Calculations on AlO$_{4}$Tl$_{5}$ (space group P2$_{1}$/c) with r2SCAN meta-GGA yield a modulus of elasticity in shear of 7 GPa and a modulus of elasticity of 18 GPa.
Calculations on LaYRh2B2N2 (space group P4mm) with r2SCAN meta-GGA yield a modulus of elasticity in shear of 78.5 GPa, a modulus of elasticity of 206 GPa, a Poisson's coefficient ν of 0.32, a density of 7.49 g/cm3, an incompressibility K of 185 GPa and a Ranganathan–Ostoja-Starzewski anisotropy index of 0.31.
With r2SCAN meta-GGA, we obtain for CaPtZn$_{2}$ (space group Cmcm) a modulus of elasticity in shear of 23 GPa and a modulus of elasticity of 60 GPa.
Calculations on InMgY$_{6}$ (space group P4/mmm) with r2SCAN meta-GGA yield a modulus of elasticity in shear of 24.9 GPa, a modulus of elasticity of 62.7 GPa, a Poisson's coefficient ν of 0.26, a density of 4.67 g/cm3, an incompressibility K of 43.2 GPa and a Ranganathan–Ostoja-Starzewski anisotropy index of 0.36.